First-principles data

a Fm$\bar{3}$m SrCl$_{2}$(110)/I4/mcm SrS$_{2}$(112) junction was studied in r2SCAN+rVV10, where its work of separation (WoS) equals 0.610 J/m², its shortest interatomic distance across the interface equals 2.87 Å and its interfacial dipole equals -0.515 eV.
Within r2SCAN+rVV10, an I4$_{1}$/amd Mo$_{2}$N(100)/I4/mmm La$_{2}$O$_{2}$Te(102) junction (remark: this method failed a lab check: work of separation) is found to have a work of separation (WoS) of 1.14 J/m².
a P6$_{3}$/mmc RhTe(10$\bar{1}$0)/R3m BaTiO$_{3}$(11$\bar{2}$0) junction, fit 2 was studied in r2SCAN+rVV10 (remark: this method failed a lab check: work of separation), where its work of separation (WoS) equals 0.365 J/m².
a Pca2$_{1}$ Bi$_{2}$MoO$_{6}$(100)/P6$_{3}$/mmc MoSe$_{2}$(0001) junction was studied in r2SCAN+rVV10, where its work of separation (WoS) equals 0.337 J/m², its shortest interatomic distance across the interface equals 3.00 Å and its interfacial dipole equals 0.254 eV.